compound & symmetry & theory & phonon energy at 50% accumulation of the 77 K electrical resistivity [meV] \\
\hline
YPdGa & Pnma & r2SCAN & 10 \\
orthorhombic RuB$_2$ & - & r2SCAN & 21 \\